Computed values

r2SCAN run on CrMn₄Co₃ (P4/mmm, no. 123) finished: volume of the conventional unit cell = 96.24 Å³, number of atoms in the cell = 8, volume per atom = 12.03 Å³
PET-MAD-S 1.6 (machine-learned potential) run on molybdenum monoarsenide (I4₁md, no. 109) finished: volume of the conventional unit cell = 129.9 Å³, number of atoms in the cell = 8
PET-MAD-S 1.6 (machine-learned potential) run on CaWF6 (Fm-3m) finished: volume of the conventional unit cell = 605.3 Å³, number of atoms in the cell = 32
revPBE run on BaSrZr₂S₆ (P6̄m2, no. 187) finished: volume of the conventional unit cell = 261.1 Å³, number of formula units Z = 1, volume per atom = 26.11 Å³
r2SCAN run on KFe3SiO7 (P3) finished: volume of the conventional unit cell = 149.6 Å³, number of atoms in the cell = 12
r2SCAN run on K₈Pb₂O₇(O₂) (P1, no. 1) finished: volume of the conventional unit cell = 395.4 Å³, number of formula units Z = 1
r2SCAN+rVV10 run on ordered ScTe₀.₈Se₀.₂ (I4/mmm, no. 139) finished: volume of the conventional unit cell = 486.2 Å³, number of atoms in the cell = 20
MACE-MPA-0 (machine-learned potential) run on Ca₂Zn₂S₃O (Pmm2, no. 25) finished: volume of the conventional unit cell = 146.2 Å³, number of atoms in the cell = 8, volume per atom = 18.28 Å³
HSE06 run on Ca₂PtH₂ (P3̄m1, no. 164) finished: volume of the conventional unit cell = 89.95 Å³, number of atoms in the cell = 5
r2SCAN run on W₁₀O₂₉ (P2/m, no. 10) finished: volume of the conventional unit cell (78 atoms) = 1078 Å³, volume per atom = 13.82 Å³
rigid-ion Morse (force field) run on Si3Ge5O16 (P1) finished: volume of the conventional unit cell (24 atoms) = 316.4 Å³
r2SCAN run on ordered NaTa₀.₅Nb₀.₅O₃ (R3̄, no. 148) finished: volume of the conventional unit cell (hexagonal axes) = 354.8 Å³, number of atoms in the cell = 30, volume per atom = 11.83 Å³
PBEsol run on SrHfV2O8 (C2/m) finished: volume of the conventional unit cell = 365.9 Å³, number of atoms in the cell = 24, volume per atom = 15.25 Å³
PET-OMAD-S+D3(BJ) (machine-learned potential) run on titanium(IV) oxide (P4₂/nmc, no. 137) finished: volume of the conventional unit cell = 56.40 Å³, number of atoms in the cell = 6
PBE run on PrMnSb (Pnma, no. 62) finished: volume of the conventional unit cell = 290.9 Å³, number of atoms in the cell = 12
r2SCAN run on VGa2 (Fddd) finished: volume of the conventional unit cell (Z = 16) = 814.1 Å³
r2SCAN run on Sr₄MgSe₅ (R3̄m, no. 166) finished: volume of the conventional unit cell (hexagonal axes, 30 atoms) = 859.1 Å³
PET-OMAD-S (machine-learned potential) run on Ga4SbP3As2 (Cm) finished: volume of the conventional unit cell (20 atoms) = 454.2 Å³, volume per atom = 22.71 Å³
HSE06 run on Ca₂Nd₂Mn₂O₉ (P321, no. 150) finished: volume of the conventional unit cell = 561.1 Å³, number of atoms in the cell = 45
MACE-MPA-0 (machine-learned potential) run on Sc₄InGaN₆ (Pm, no. 6) finished: volume of the conventional unit cell (12 atoms) = 136.9 Å³
MACE-MPA-0+D3(BJ) (machine-learned potential) run on cubic perovskite calcium metastannate (Pm3̄m, no. 221) finished: volume of the conventional unit cell (5 atoms) = 66.12 Å³
rVV10 run on GeSeTe (C2/m, no. 12) finished: volume of the conventional unit cell = 338.4 Å³, number of atoms in the cell = 12
r2SCAN run on NaEuAu₂ (Amm2, no. 38) finished: volume of the conventional unit cell = 204.5 Å³, number of atoms in the cell = 8, volume per atom = 25.56 Å³
r2SCAN run on Ca3AsO (Pm-3m) finished: volume of the conventional unit cell = 101.9 Å³, number of formula units Z = 1